First-principles data

Ni2GeO4 (space group Fd-3m), temperature: 300, mass of: Ge, mass: 28.1 by Boltzmann equation in the hybrid HSE06, with Ge's mass set to 28.1 → mean width of the phonons, as a share of their frequency, at 300 K by the Boltzmann equation in HSE06, with one element's mass changed 1.00 %, share of the lattice thermal conductivity that is tunnelling between modes at 300 K by the Boltzmann equation in HSE06, with one element's mass changed 2.00 %, share of the heat-carrying phonons' scattering that is by four-phonon collisions at 300 K by the Boltzmann equation in HSE06, with one element's mass changed 3.0 %, free path beyond which half of the heat is carried at 300 K by the Boltzmann equation in HSE06, with one element's mass changed 166.7 nm